First-principles data

r2SCAN+rVV10 run on glassy S50Ge39Si11 (remark: a learned potential made the glass; this method failed its lab check; its conductivities tend to be low) finished: thermal conductivity at 100 K from Allen-Feldman theory = 0.197 W/(m·K), thermal conductivity at 150 K from Allen-Feldman theory = 0.220 W/(m·K), thermal conductivity at 200 K from Allen-Feldman theory = 0.231 W/(m·K), thermal conductivity at 250 K from Allen-Feldman theory = 0.236 W/(m·K), thermal conductivity at 400 K from Allen-Feldman theory = 0.244 W/(m·K), thermal conductivity at 500 K from Allen-Feldman theory = 0.246 W/(m·K)
r2SCAN+rVV10 run on glassy Se47Ge27Te21Si5 (remark: a learned potential made the glass; this method failed its lab check; its conductivities tend to be low) finished: thermal conductivity at 600 K from Allen-Feldman theory = 0.137 W/(m·K)